- Ba<sub>3</sub>As<sub>2</sub> (space group P-3m1): DFT-r2SCAN unit cell volume 191.0 Å³, number of formula units Z 1
- Pd8Al (space group I4/mmm): PET-OMat-S (machine-learned potential) unit cell volume 271.7 Å³, number of formula units Z 2, volume per atom 15.09 Å³
- EuWC<sub>2</sub> (space group Pnma): PBE+U unit cell volume (Z = 4) 235.5 Å³, volume per atom 14.72 Å³
- K<sub>5</sub>CuSe<sub>3</sub> (space group P-62m): revPBE+D3(BJ) unit cell volume 302.3 Å³, number of atoms in the cell 9
- ScInO3 (space group R-3): DFT-r2SCAN unit cell volume (hexagonal axes) 366.3 Å³, number of formula units Z 6, volume per atom 12.21 Å³
- CuZnIrO4 (space group Imma): DFT-r2SCAN unit cell volume 310.5 Å³, number of formula units Z 4
- NaCoO<sub>2</sub> (space group C2/m): DFT-PBE unit cell volume (8 atoms) 84.61 Å³, volume per atom 10.58 Å³
- Ag<sub>3</sub>NbSeTe<sub>3</sub> (space group R3m): DFT-HSE06 unit cell volume (hexagonal axes) 795.3 Å³, number of formula units Z 3
- ScTaP2 (space group P63/mmc): DFT-r2SCAN unit cell volume 136.3 Å³, number of formula units Z 2, volume per atom 17.04 Å³
- La3Th2Sn3C (space group P63/mcm): r2SCAN+rVV10 unit cell volume 522.7 Å³, number of atoms in the cell 18
- Mg2GeSiO6 (space group R3): SevenNet-0 (machine-learned potential) unit cell volume (hexagonal axes) 287.6 Å³, number of formula units Z 3
- Nb<sub>2</sub>W<sub>6</sub>Mo<sub>3</sub> (space group C2/m): PET-OMAD-S (machine-learned potential) unit cell volume 349.7 Å³, number of atoms in the cell 22
- Au<sub>2</sub>Al (space group Cmc2<sub>1</sub>): DFT-r2SCAN unit cell volume (Z = 4) 206.7 Å³
- SrC5 (space group Cmmm): DFT-r2SCAN unit cell volume 274.1 Å³, number of formula units Z 4
- Zn<sub>5</sub>Se<sub>4</sub>Te (space group R3m): DFT-HSE06 unit cell volume (hexagonal axes) 728.7 Å³, number of formula units Z 3
- CsMnF<sub>3</sub> (space group P6<sub>3</sub>/mmc): r2SCAN+U unit cell volume 191.6 Å³, number of formula units Z 2
- NbSe2 (space group P63/mmc): DFT-PBEsol unit cell volume (6 atoms) 125.1 Å³
- CaNbOsGa (space group F-43m): DFT-r2SCAN unit cell volume 271.1 Å³, number of atoms in the cell 16
- Ti<sub>2</sub>N<sub>2</sub>Se (space group P-3m1): DFT-r2SCAN unit cell volume (Z = 1) 64.18 Å³
- Rb6Co2O7 (space group P21/c): DFT-r2SCAN unit cell volume (30 atoms) 607.8 Å³
- Ca<sub>2</sub>Pd<sub>5</sub>Sn (space group I4mm): DFT-r2SCAN unit cell volume (16 atoms) 288.6 Å³
- Zn2NCl (space group Ima2): r2SCAN+rVV10 unit cell volume 268.5 Å³, number of atoms in the cell 16
- TiZnGa2 (space group P4/mmm): optB86b-vdW unit cell volume (Z = 1) 59.72 Å³
- HfZrGe (space group P4/nmm): DFT-HSE06 unit cell volume (Z = 2) 119.5 Å³
- Mg2C (space group Fm-3m): PET-MAD-S 1.6 (machine-learned potential) unit cell volume (Z = 4) 160.9 Å³, volume per atom 13.41 Å³
- La<sub>12</sub>TiPd<sub>12</sub>Sn<sub>11</sub> (space group Amm2): DFT-r2SCAN unit cell volume (Z = 4) 3460 Å³
- KTbS<sub>2</sub> (space group R-3m): MACE-MPA-0 (machine-learned potential) unit cell volume (hexagonal axes) 317.7 Å³, number of formula units Z 3
- K<sub>4</sub>PdSe<sub>5</sub> (space group Pmma): r2SCAN+rVV10 unit cell volume (Z = 2) 550.4 Å³, volume per atom 27.52 Å³
- Pt (space group P6<sub>3</sub>/mmc): DFT-PBEsol unit cell volume 60.30 Å³, number of atoms in the cell 4
- ZnGa<sub>4</sub>As<sub>4</sub>S (space group R3m): DFT-r2SCAN unit cell volume (hexagonal axes, 30 atoms) 665.7 Å³, volume per atom 22.19 Å³
- ScH<sub>2</sub>I (space group P2<sub>1</sub>/m): DFT-r2SCAN unit cell volume (8 atoms) 157.8 Å³
- Ge<sub>3</sub>C (space group R-3m): r2SCAN+D3(BJ)-ATM unit cell volume (hexagonal axes, Z = 6) 411.2 Å³